Calculated properties

HSE predicts that orthorhombic BaLaGa$_3$O$_7$ (barium lanthanum gallium oxide) (Cmm2) has a unit cell volume (48 atoms) of 724.8 Å³. r²SCAN predicts that cubic Ta$_3$Sn intermetallic (Pm-3n) has a volume of the unit cell of 148.2 Å³ and a number of formula units Z of 2.